DFT results

With r2SCAN meta-GGA, we obtain for CaAg4P2 (space group R-3m) a Fermi-level density of states of 0.074 per eV per atom. Calculations on a Ni dopant on a Zn site (NiZn) in CsTmZnSe3 (space group Cmcm) (under the most favorable growth conditions for the defect) with r²SCAN+rVV10 with HSE06 band edges yield a midgap formation energy of 0.17 eV.